Calculated properties

Compound	Space group	Functional	Remark	Result
Dy₅Ni₂Sb	I4/mcm	r2SCAN	4f levels left out	energy above the convex hull 11 meV per atom; N(EF) 0.76 per eV per atom; band-structure Sommerfeld coefficient γ_band 14.32 mJ/(mol K²); mass density 9.12 g/cm3; E_form (SOC) -0.592 eV per atom
KAg₃Po₂	C2/m	r2SCAN+rVV10	-	energy above the convex hull 10 meV per atom; E_coh 2.87 eV per atom; N(EF) 0.014 per eV per atom; band-structure Sommerfeld coefficient γ_band 0.18 mJ/(mol K²); mass density 7.56 g/cm3; E_form (SOC) -0.259 eV per atom
Ba₅In₄	C2/m	r2SCAN	-	energy above the convex hull 32 meV per atom; E_coh 2.70 eV per atom; N(EF) 0.73 per eV per atom; band-structure Sommerfeld coefficient γ_band 15.39 mJ/(mol K²); mass density 5.09 g/cm3
Ag₁₆InB₁₅Se₃₂	I-4	r2SCAN, quasi-harmonic to first order, at constant pressure, with the electrons' part, if any	-	Cp(300 K) from r2SCAN 1408 J/(mol K)